First-principles data

When Ni15PdSb4 (No. 123) is calculated with r2SCAN meta-GGA, the energy above the convex hull is 64 meV/atom, the energy of cohesion is 4.26 eV per atom, the density of states at the Fermi energy is 0.69 per eV per atom, the unenhanced Sommerfeld coefficient γ is 32.6 mJ/(mol K²), the ρ_calc is 9.87 g cm⁻³ and the formation energy per atom including spin-orbit coupling is -0.056 eV per atom. We ran r²SCAN+rVV10 on Ge45Sb11Se29Te15 glass (remark: a learned potential made the glass) and found that its phonon entropy at 300 K is 5.03 k_B per atom and its zero-point energy is 24.5 meV/atom. When Ti4V3Co5 (No. 38) is calculated with r2SCAN meta-GGA, the energy above the convex hull is 103 meV/atom, the energy of cohesion is 4.92 eV per atom, the density of states at the Fermi energy is 0.94 per eV per atom, the unenhanced Sommerfeld coefficient γ is 26.6 mJ/(mol K²) and the ρ_calc is 6.86 g cm⁻³. We ran r²SCAN, quasi-harmonic to first order, at constant pressure, with the electrons' part, if any on Ca6ZrO8 (No. 225) and found that its Cp(300 K) from r2SCAN is 314 J/(mol K). When OsSi (No. 198) is calculated with a learned potential, quasi-harmonic to first order, at constant pressure, without any electrons' part, on a structure that the potential relaxed and DFT didn't, the molar heat capacity Cp at 300 K using a machine-learning force field is 43.2 J/(mol K). When Co2Ni3Pd3 (No. 10) (under uniaxial strain of -2% in the [010] direction) is calculated with PBEsol+DMFT, the electronic specific heat coefficient is 177.60 mJ/(mol K²). When Ti2ZnAl (No. 139) is calculated with PBEsol+DMFT, the electronic specific heat coefficient is 13.652 mJ/(mol K²). We ran PBEsol+DMFT on a WMo2Cr(110) slab (No. 216) (d_slab = 6.5 Å) and found that its electronic specific heat coefficient is 21.460 mJ/(mol K²). When Sr2InAl3 (No. 8) is calculated with r2SCAN meta-GGA, the energy above the convex hull is 9 meV/atom, the energy of cohesion is 3.17 eV per atom, the density of states at the Fermi energy is 0.20 per eV per atom, the unenhanced Sommerfeld coefficient γ is 2.88 mJ/(mol K²) and the ρ_calc is 3.91 g cm⁻³. We ran r2SCAN meta-GGA on Eu5Cr2O12 (No. 12) and found that its energy above the convex hull is 36 meV/atom, its energy of cohesion is 5.56 eV per atom, its density of states at the Fermi energy is 0.27 per eV per atom, its unenhanced Sommerfeld coefficient γ is 12.0 mJ/(mol K²) and its ρ_calc is 6.93 g cm⁻³. When MgCrRh4Ga2 (No. 123) is calculated with r2SCAN meta-GGA, the energy above the convex hull is 0.0 meV/atom, the energy of cohesion is 4.71 eV per atom, the density of states at the Fermi energy is 0.50 per eV per atom, the unenhanced Sommerfeld coefficient γ is 9.36 mJ/(mol K²) and the ρ_calc is 9.51 g cm⁻³. We ran r2SCAN meta-GGA on Pd8AgAs2 (No. 8) and found that its energy above the convex hull is 38 meV/atom, its energy of cohesion is 4.02 eV per atom, its density of states at the Fermi energy is 0.43 per eV per atom, its unenhanced Sommerfeld coefficient γ is 11.2 mJ/(mol K²) and its ρ_calc is 10.67 g cm⁻³.